When CuSn2Zn3O6 (space group P4mm) is calculated with DFT (LDA), the unit-cell volume is 161.2 Å³ and the number of atoms in the cell is 12.
When Ba2AuSb (space group Fm-3m) is calculated with PBE0-1/3, the cell volume V is 566.0 Å³ and the number of atoms in the cell is 16.
We ran DFT-r2SCAN on YZr3Ir2 (space group Pmc2_1) and found that its volume of the conventional unit cell is 256.6 Å³ and its number of formula units Z is 2.
When LaMoO4 (space group C2/c) is calculated with r2SCAN+U, the conventional cell volume is 330.2 Å³ and the number of formula units Z is 4.
When TbNiGe (space group Pnma) is calculated with DFT-r2SCAN, the volume of the conventional unit cell is 212.2 Å³ and the number of atoms in the cell is 12.
We ran r2SCAN+rVV10 on RbBr3 (space group R-3m) and found that its cell volume (hexagonal axes, 12 atoms) is 608.3 Å³.
When LiEuGaF6 (space group P312) is calculated with r2SCAN+rVV10, the unit cell volume is 117.7 Å³, the number of formula units Z is 1 and the volume per atom is 13.08 Å³.
When Li3BiTe4 (space group I-42m) is calculated with DFT-PBE, the unit cell volume is 534.3 Å³ and the number of formula units Z is 2.
When CsSrP (space group P4/nmm) is calculated with r2SCAN+D4, the unit cell volume is 232.8 Å³ and the number of atoms in the cell is 6.
When Sc3Co2PtSn3 (space group P-62m) is calculated with DFT-PBE, the conventional cell volume is 166.9 Å³ and the number of atoms in the cell is 9.
When Ca2NiO4 (space group Cmce) is calculated with DFT-r2SCAN, the cell volume (Z = 4) is 314.4 Å³.
We ran DFT-PBE on ordered Zr0.5Hf0.5O2 (space group P4/mmm) and found that its unit-cell volume is 66.59 Å³, its number of atoms in the cell is 6 and its volume per atom is 11.10 Å³.
When Li3AgAu2At6 (space group P31m) is calculated with PET-MAD-S 1.6 (machine-learned potential), the unit cell volume (12 atoms) is 450.8 Å³.
We ran HSE06+D3(BJ) on Ta2CSeS (space group Cm) and found that its unit cell volume is 155.5 Å³ and its number of atoms in the cell is 10.
When Ac3GeTe2 (space group I4/mmm) is calculated with r2SCAN+rVV10, the unit cell volume (Z = 2) is 439.1 Å³.
We ran DFT-r2SCAN on IrPtGe2 (space group Pmn2_1) and found that its conventional cell volume (8 atoms) is 127.3 Å³.
When Mg2Cu3Si (space group R-3m) is calculated with r2SCAN+D3(BJ)-ATM, the unit cell volume (hexagonal axes) is 247.9 Å³, the number of formula units Z is 3 and the volume per atom is 13.77 Å³.
When SbS2 (space group C2) is calculated with optB88-vdW, the cell volume V is 580.2 Å³ and the number of formula units Z is 8.
We ran DFT-PBE on InAl2Sb3 (space group P3m1) and found that its volume of the unit cell is 193.2 Å³ and its number of formula units Z is 1.
When W2Ru3Ni (space group Cm) is calculated with r2SCAN+rVV10, the volume of the conventional unit cell is 166.0 Å³ and the number of atoms in the cell is 12.
We ran DFT-r2SCAN on TaW (space group Cm) and found that its unit cell volume (Z = 6) is 202.1 Å³.
We ran TM on ordered V2Si0.25Ge0.75 (space group P422) and found that its volume of the unit cell (12 atoms) is 164.1 Å³ and its volume per atom is 13.68 Å³.
When antifluorite Mg2Ge is calculated with SevenNet-l3i5+D3(BJ) (machine-learned potential), the unit cell volume is 254.2 Å³, the number of atoms in the cell is 12 and the volume per atom is 21.18 Å³.
When Pb3STeSe (space group Cmcm) is calculated with DFT-r2SCAN, the unit cell volume is 731.3 Å³ and the number of atoms in the cell is 24.